DFT results

## Mg2TiO4 (P4_122), Nb substituting for Ti
DD-RSH-CAM results
transition level above valence band (+1/0): 5.23 eV
transition level below conduction band (+1/0): 1.88 eV